Simulation summary

## gold vanadium sulfide AuVS2 (No. 166), under 15 GPa
DFT-PBEsol results
electronic DOS in a window of about ±0.2 eV centered on the Fermi energy: 0.358 states/eV per atom
Fermi velocity averaged over the Fermi surface: 4.121 10⁵ m/s

## intermetallic TiAl2 (No. 65), (100) in-plane biaxial strain of -2%
DFT-PBEsol results
electronic DOS in a window of about ±0.2 eV centered on the Fermi energy: 0.455 states/eV per atom
ΔE vs. the undeformed cell: 9.485 meV/atom
direction-averaged in-plane stress σ_ip (positive for tension): -5.062 GPa

## gadolinium copper silicide GdCuSi (No. 129)
DFT-PBEsol results
electronic DOS in a window of about ±0.2 eV centered on the Fermi energy: 0.377 states/eV per atom
spin polarisation in the vicinity of the Fermi level: 16.55 %
largest atomic spin magnetic moment: 6.867 Bohr magnetons

## intermetallic NiCu5(11-20) slab (No. 164), 6.3-Å-thick slab
DFT-PBEsol results
electronic DOS in a window of about ±0.2 eV centered on the Fermi energy: 0.548 states/eV per atom
spin polarisation in the vicinity of the Fermi level: -21.54 %
largest atomic spin magnetic moment: 0.405 Bohr magnetons

## intermetallic SrAu2GaSn (No. 44)
DFT-PBEsol results
electronic DOS in a window of about ±0.2 eV centered on the Fermi energy: 0.450 states/eV per atom

## intermetallic Mg2AuCu (No. 123), fixed Mg2AuAg cell
r²SCAN+rVV10 results
electronic DOS in a window of about ±0.2 eV centered on the Fermi energy: 0.285 states/eV per atom
Fermi velocity averaged over the Fermi surface: 11.63 10⁵ m/s

## zirconium tantalum aluminum carbide ZrTaAlC (No. 164)
SCAN+rVV10 results
electronic DOS in a window of about ±0.2 eV centered on the Fermi energy: 0.316 states/eV per atom
relative energy E_rel (reference: P63mc structure): 44.42 meV/atom

## intermetallic Ag5Li3 (No. 123), +1% biaxial (110) strain at constant perpendicular cell length
DFT (r2SCAN) results
electronic DOS in a window of about ±0.2 eV centered on the Fermi energy: 0.329 states/eV per atom
ΔE vs. the undeformed cell: 0.342 meV/atom
direction-averaged in-plane stress σ_ip (positive for tension): 0.747 GPa

## Ti2VSi2Ge (No. 65)
HSE03 results
electronic DOS in a window of about ±0.2 eV centered on the Fermi energy: 0.436 states/eV per atom

## ordered Hg0.5Mg0.5S0.75Te0.25 (No. 99), fixed Hg2Cd2S3Te cell
DFT (r2SCAN) results
electronic DOS in a window of about ±0.2 eV centered on the Fermi energy: 0.162 states/eV per atom

## titanium copper germanide Ti2CuGe (No. 123), (001) in-plane biaxial strain of -1%
hybrid DFT (HSE06) results
electronic DOS in a window of about ±0.2 eV centered on the Fermi energy: 0.675 states/eV per atom
Fermi velocity averaged over the Fermi surface: 3.488 10⁵ m/s
ΔE vs. the undeformed cell: 1.816 meV/atom
direction-averaged in-plane stress σ_ip (positive for tension): -1.878 GPa

## TaCr2SiC4 (No. 156), under 4.5 GPa
HSE12s results
electronic DOS in a window of about ±0.2 eV centered on the Fermi energy: 0.125 states/eV per atom
spin polarisation in the vicinity of the Fermi level: 81.50 %
largest atomic spin magnetic moment: 2.564 Bohr magnetons

## strontium ruthenium iridium arsenide SrRuIrAs2 (No. 119)
DFT-PBEsol results
electronic DOS in a window of about ±0.2 eV centered on the Fermi energy: 0.388 states/eV per atom
arithmetic mean of the Voigt and Reuss shear moduli: 38.90 GPa
isotropic Young's modulus in the Voigt–Reuss–Hill (VRH) scheme: 102.4 GPa
C11: 202.8 GPa
C12: 83.83 GPa
C13: 58.79 GPa

## intermetallic VNb (No. 65)
DFT (r2SCAN) results
electronic DOS in a window of about ±0.2 eV centered on the Fermi energy: 1.480 states/eV per atom
Fermi velocity averaged over the Fermi surface: 4.222 10⁵ m/s
Drude plasma energy ħω_p averaged over directions: 7.495 eV
mean ρ_0 × λ over crystal directions: 4.456 10⁻¹⁶ Ω m²

## intermetallic ZrAu3 (No. 59)
r²SCAN+SOC results
electronic DOS in a window of about ±0.2 eV centered on the Fermi energy: 0.459 states/eV per atom

## CoNiCu (P3m1), at 8 GPa
optB88-vdW results
electronic DOS in a window of about ±0.2 eV centered on the Fermi energy: 1.005 states/eV per atom
Fermi velocity averaged over the Fermi surface: 3.118 10⁵ m/s
spin polarisation in the vicinity of the Fermi level: -65.28 %
largest atomic spin magnetic moment: 1.466 Bohr magnetons

## SrRh2B2N (No. 139), under 10 GPa
hybrid DFT (HSE06) results
electronic DOS in a window of about ±0.2 eV centered on the Fermi energy: 0.132 states/eV per atom

## tungsten digermanide (No. 139)
DFT (r2SCAN) results
electronic DOS in a window of about ±0.2 eV centered on the Fermi energy: 0.209 states/eV per atom
Fermi velocity averaged over the Fermi surface: 4.665 10⁵ m/s

## strontium copper germanide SrCuGe (No. 194), (11-20) slab, 8.3-Å-thick slab
hybrid DFT (HSE06) results
electronic DOS in a window of about ±0.2 eV centered on the Fermi energy: 0.524 states/eV per atom

## scandium titanium nitride ScTiN (No. 187), fixed ScZrN cell
hybrid DFT (HSE06) results
electronic DOS in a window of about ±0.2 eV centered on the Fermi energy: 0.259 states/eV per atom

## intermetallic ZrIr2Zn (No. 123), (110) in-plane biaxial strain of +0.75%
r²SCAN+SOC results
electronic DOS in a window of about ±0.2 eV centered on the Fermi energy: 0.220 states/eV per atom
Fermi velocity averaged over the Fermi surface: 5.472 10⁵ m/s
ΔE vs. the undeformed cell: 2.147 meV/atom
direction-averaged in-plane stress σ_ip (positive for tension): 3.009 GPa

## Ti2NbAu (Fm-3m)
OFR2 results
electronic DOS in a window of about ±0.2 eV centered on the Fermi energy: 0.624 states/eV per atom
Fermi velocity averaged over the Fermi surface: 2.988 10⁵ m/s

## palladium monosilicide (No. 221)
DFT (r2SCAN) results
electronic DOS in a window of about ±0.2 eV centered on the Fermi energy: 0.315 states/eV per atom
Fermi velocity averaged over the Fermi surface: 9.608 10⁵ m/s

## HfTiP (P-62m)
DFT-PBEsol results
electronic DOS in a window of about ±0.2 eV centered on the Fermi energy: 0.866 states/eV per atom
arithmetic mean of the Voigt and Reuss shear moduli: 104.2 GPa
isotropic Young's modulus in the Voigt–Reuss–Hill (VRH) scheme: 261.1 GPa
C11: 300.7 GPa
C12: 109.3 GPa
C13: 119.9 GPa